Computed values

We ran r2SCAN on Au5CdAl2 (Immm) and found that its real part of the dielectric function at 633 nm is -18 and its dielectric loss factor ε″ at 633 nm wavelength is 14.

When Ni5P2 (Ibam) is calculated with r2SCAN, the real part of the dielectric function at 633 nm is -4.4 and the dielectric loss factor ε″ at 633 nm wavelength is 20.

We ran r2SCAN on AcPd2F8 (Immm) and found that its real part of the dielectric function at 633 nm is 3.0 and its dielectric loss factor ε″ at 633 nm wavelength is 0.30.

We ran r2SCAN on Th4P3S (R-3m) and found that its real part of the dielectric function at 633 nm is -2.3 and its dielectric loss factor ε″ at 633 nm wavelength is 3.7.

When Sr4CrNb3O12 (Im-3m) is calculated with r2SCAN+U, the real part of the dielectric function at 633 nm is 2.4 and the dielectric loss factor ε″ at 633 nm wavelength is 0.30.

We ran r2SCAN on Y3Pd2PtIn3 (P-62m) and found that its real part of the dielectric function at 633 nm is 1.4 and its dielectric loss factor ε″ at 633 nm wavelength is 18.

When TiPd12In3 (P4/mmm) is calculated with r2SCAN, the real part of the dielectric function at 633 nm is -13 and the dielectric loss factor ε″ at 633 nm wavelength is 33.

We ran r2SCAN on Hf3GeAs2 (Immm) and found that its real part of the dielectric function at 633 nm is 6.8 and its dielectric loss factor ε″ at 633 nm wavelength is 10.

We ran r2SCAN on Pd5Ge (C2/m) and found that its real part of the dielectric function at 633 nm is -7.0 and its dielectric loss factor ε″ at 633 nm wavelength is 17.

We ran r2SCAN on LiMgCd6 (P-6m2) and found that its real part of the dielectric function at 633 nm is -31 and its dielectric loss factor ε″ at 633 nm wavelength is 20.

When Ca2Pt2GaGe3 (Cm) is calculated with r2SCAN, the real part of the dielectric function at 633 nm is 1.4 and the dielectric loss factor ε″ at 633 nm wavelength is 14.

When LaMg4Pd (Pmma) is calculated with r2SCAN, the real part of the dielectric function at 633 nm is -12 and the dielectric loss factor ε″ at 633 nm wavelength is 17.

When CaAg2InS4 (I-42m) is calculated with r2SCAN, the real part of the dielectric function at 633 nm is 5.1 and the dielectric loss factor ε″ at 633 nm wavelength is 1.4.

When LaZrAs2 (R-3m) is calculated with r2SCAN, the real part of the dielectric function at 633 nm is 9.0 and the dielectric loss factor ε″ at 633 nm wavelength is 9.3.

When La2Ag4InAl3 (P-4m2) is calculated with r2SCAN, the real part of the dielectric function at 633 nm is -5.5 and the dielectric loss factor ε″ at 633 nm wavelength is 14.

When Mo6GeSi (Pm-3) is calculated with r2SCAN, the real part of the dielectric function at 633 nm is 7.6 and the dielectric loss factor ε″ at 633 nm wavelength is 33.

We ran r2SCAN on Sc3RuGa3Sn2 (P-62m) and found that its real part of the dielectric function at 633 nm is 11 and its dielectric loss factor ε″ at 633 nm wavelength is 19.

When Sr2Mg3Ga2 (C2/m) is calculated with r2SCAN, the real part of the dielectric function at 633 nm is -9.9 and the dielectric loss factor ε″ at 633 nm wavelength is 13.

We ran r2SCAN on Pu5Os3 (I4/mcm) and found that its real part of the dielectric function at 633 nm is 0.49 and its dielectric loss factor ε″ at 633 nm wavelength is 29.

When RbIn4 (I4/mmm) is calculated with r2SCAN, the real part of the dielectric function at 633 nm is 0.23 and the dielectric loss factor ε″ at 633 nm wavelength is 24.

When Dy2Au2In (P4/mbm) is calculated with r2SCAN, the real part of the dielectric function at 633 nm is -8.4 and the dielectric loss factor ε″ at 633 nm wavelength is 13.

We ran r2SCAN on Sc3MgC (P63/mmc) and found that its real part of the dielectric function at 633 nm is 0.62 and its dielectric loss factor ε″ at 633 nm wavelength is 13.

We ran r2SCAN on VFe5 (P4/mmm) and found that its real part of the dielectric function at 633 nm is -0.10 and its dielectric loss factor ε″ at 633 nm wavelength is 23.

When NbAuGa (P2_1/m) is calculated with r2SCAN, the real part of the dielectric function at 633 nm is 5.6 and the dielectric loss factor ε″ at 633 nm wavelength is 24.